According to PET-OMat-S (machine-learned potential), TaNbO₅ [No. 10] has a cell volume V of 179.2 Å³ and a number of formula units Z of 2.

According to PBEsol, Pd3CoPtNi5 [Pm] has a cell volume V (10 atoms) of 122.7 Å³.

At the SevenNet-0 (machine-learned potential) level, HfCu2 [I4/mmm] shows a unit cell volume of 91.55 Å³, a number of atoms in the cell of 6 and a volume per atom of 15.26 Å³.

At the PBE level, MgPtSi [Pnma] shows a unit cell volume of 196.0 Å³ and a number of formula units Z of 4.

According to BEEF-vdW, Rn [No. 229] has a volume of the conventional unit cell (2 atoms) of 162.2 Å³.

According to RPBE, Zn2SeTe [P3m1] has a unit cell volume of 114.2 Å³, a number of formula units Z of 1 and a volume per atom of 28.56 Å³.

At the r²SCAN+rVV10 level, K₃TmY₂S₆ [No. 12] shows a unit cell volume of 604.8 Å³ and a number of atoms in the cell of 24.

According to EAM (force field), FeNi₄ [No. 12] has a unit-cell volume of 106.4 Å³ and a number of atoms in the cell of 10.

According to PBE+D3(BJ), Zn₃Sn₅O₈ [No. 99] has a unit cell volume (Z = 1) of 270.7 Å³.

According to r2SCAN, SrHfS₃ [No. 99] has a cell volume (Z = 1) of 123.0 Å³ and a volume per atom of 24.60 Å³.

According to HSE06, TaMoN₂ [No. 3] has a cell volume of 41.10 Å³ and a number of atoms in the cell of 4.

At the EAM (force field) level, hcp Cu shows a cell volume V (2 atoms) of 23.55 Å³.

According to r²SCAN+rVV10, OsSiS [No. 31] has a unit cell volume (6 atoms) of 91.20 Å³.

At the r²SCAN+D3(BJ)-ATM level, K2NiF4-type Ba₂ZrO₄ shows a volume of the unit cell of 235.5 Å³ and a number of formula units Z of 2.

At the r2SCAN level, CaMnAsH [P4/nmm] shows a volume of the conventional unit cell of 135.0 Å³ and a number of atoms in the cell of 8.

According to PBE, SrTiO3 [P4/mbm] has a volume of the conventional unit cell of 122.4 Å³ and a number of formula units Z of 2.

According to PET-OMat-S (machine-learned potential), V8Mo3WNi4 [I4/mmm] has a cell volume (32 atoms) of 428.5 Å³.

According to HSEsol, LaScPt2Zn [I-4m2] has a unit-cell volume of 203.5 Å³, a number of atoms in the cell of 10 and a volume per atom of 20.35 Å³.

At the LDA level, Hg₄S₂SeTe [No. 12] shows a cell volume V of 355.1 Å³ and a number of formula units Z of 2.

According to r2SCAN, Nd2PdPb [Amm2] has a unit cell volume (40 atoms) of 1101 Å³ and a volume per atom of 27.52 Å³.

According to r²SCAN+rVV10, Sr2CdTeO6 [Fm-3m] has a cell volume of 549.6 Å³ and a number of formula units Z of 4.

At the r2SCAN level, YTi₂TaO₈ [No. 119] shows a volume of the unit cell (Z = 2) of 297.4 Å³ and a volume per atom of 12.39 Å³.

At the HSE06 level, chalcopyrite CuInS₂ [No. 122] shows a unit-cell volume of 345.0 Å³, a number of formula units Z of 4 and a volume per atom of 21.56 Å³.

According to PET-OMat-S (machine-learned potential), HfZr₃Ti₂N₆ [No. 164] has a unit cell volume of 134.8 Å³, a number of atoms in the cell of 12 and a volume per atom of 11.24 Å³.